Computed values

Calculations on Cu vacancy in CuBSeS [Cc] (in the growth that favours it most) with r²SCAN with HSE06 band edges yield a formation energy with the Fermi level at midgap of -0.61 eV.

Calculations on antisite Ca on the Sn sublattice (Ca(Sn)) in ilmenite-type calcium stannate (under the most favorable growth conditions for the defect) with r²SCAN with HSE06 band edges (remark: further charges may be stable) yield a formation energy with the Fermi level at midgap of 2.80 eV.

Calculations on Al replacing Mg (Al(Mg)) in AgMg2InSe4 [I-42m] (under the most favorable growth conditions for the defect) with r²SCAN+rVV10 with HSE06 band edges yield a formation energy with the Fermi level at midgap of 0.07 eV.

With r²SCAN with HSE06 band edges, we obtain for interstitial H in ZnWO4 [P2/c] (in the growth that favours it most) (remark: further charges may be stable) a formation energy with the Fermi level at midgap of -0.26 eV.

With r²SCAN with HSE06 band edges, we obtain for a H interstitial (H(i)) in Rb2Na3ReO6 [C2/m] (under the most favorable growth conditions for the defect) (remark: further charges may be stable) a formation energy with the Fermi level at midgap of -0.31 eV.

With r²SCAN with HSE06 band edges, we obtain for N replacing Se (N(Se)) in ordered CuBSe0.5S1.5 [C2] (under the most favorable growth conditions for the defect) a formation energy with the Fermi level at midgap of 2.10 eV.

With r²SCAN with HSE06 band edges, we obtain for O vacancy in Pb2ZrTiO6 [P4mm] (site 4d at 0.26 0.26 0.35, in the growth that favours it most) (remark: further charges may be stable) a formation energy with the Fermi level at midgap of 0.20 eV.

With r²SCAN+rVV10 with HSE06 band edges, we obtain for a Se monovacancy (V(Se)) in Al4SnSe7 [Pc] (2a site (0.37, 0.42, 0.69), most favorable growth conditions for the defect) a formation energy with the Fermi level at midgap of 1.81 eV.

Calculations on Zn on In's site in C3H3InO6 [P63] (in equilibrium with the phases into which the crystal would decompose) with r²SCAN+rVV10 with HSE06 band edges (remark: further charges may be stable) yield a formation energy with the Fermi level at midgap of 1.15 eV.

With r²SCAN with HSE06 band edges, we obtain for La replacing Ca (La(Ca)) in CaAg2O4 [I4_1/a] (chemical potentials set by the host's decomposition products) (remark: further charges may be stable) a formation energy with the Fermi level at midgap of -0.89 eV.

With r²SCAN with HSE06 band edges, we obtain for N replacing O (N(O)) in LuBiO3 [Pnma] (8d site (0.18, 0.56, 0.67), growth conditions most favorable to the defect) (remark: further charges may be stable) a formation energy with the Fermi level at midgap of 2.74 eV.

With r²SCAN+rVV10 with HSE06 band edges, we obtain for N replacing Se (N(Se)) in InSiSe3 [P-31m] (under the most favorable growth conditions for the defect) a formation energy with the Fermi level at midgap of 3.06 eV.

Calculations on S replacing O (S(O)) in LiTaO2 [P6_3/mmc] (under the most favorable growth conditions for the defect) with r²SCAN with HSE06 band edges yield a formation energy with the Fermi level at midgap of 1.79 eV.

Calculations on F replacing O (F(O)) in LiTlHPO3 [C2] (4c site at fractional coordinates (0.14, 0.19, 0.27), chemical potentials from the compound's predicted decomposition products) with r²SCAN+rVV10 with HSE06 band edges yield a formation energy with the Fermi level at midgap of 0.74 eV.

Calculations on the Sb self-interstitial (Sb(i)) in kyawthuite (bismuth antimonate) (under the most favorable growth conditions for the defect) with r²SCAN with HSE06 band edges (remark: further charges may be stable) yield a formation energy with the Fermi level at midgap of 2.00 eV.

With r²SCAN with HSE06 band edges, we obtain for a Li monovacancy (V(Li)) in Li5ReO6 [C2/m] (Wyck. 4h, x/a = 0, y/b = 0.17, z/c = 0.5, allowed chemical potentials that minimize the defect's E_f) a formation energy with the Fermi level at midgap of 1.51 eV.